At the r2SCAN meta-GGA level, a Ga₄Mo(211) slab (No. 229) (top layer 2 Ga, then MoGa₂) shows an electron work function of 4.35 eV.
At the r2SCAN meta-GGA level, a SnGa₃Rh₂Ca₂(001) slab (No. 8) (top layer Ga, then Rh) shows an electron work function of 4.15 eV.
At the DFT (PBEsol) level, a ScSrAs(101) slab (No. 129) (11.6 Å film) shows an electron work function of 3.51 eV.
According to r2SCAN meta-GGA, a GeSi₆₄(111) slab (No. 215) (top layer Ge, then 16 Si) has an electron work function of 4.72 eV.
According to r2SCAN meta-GGA, the (101) surface of Sr3YMg4 (P4/mmm) (ending in Sr over Sr) has an electron work function of 2.76 eV.
At the DFT (PBEsol) level, a NiRu₄Hf₅(101) slab (No. 123) (12.5 Å film) shows an electron work function of 3.83 eV.
At the DFT (PBEsol) level, an InPdPtLa(11-20) slab (No. 187) (11.5 Å film) shows an electron work function of 3.60 eV.
At the HSE06 hybrid DFT level, the (110) surface of ScPdCuSn (F-43m) (4.5 Å film) shows an electron work function of 3.85 eV.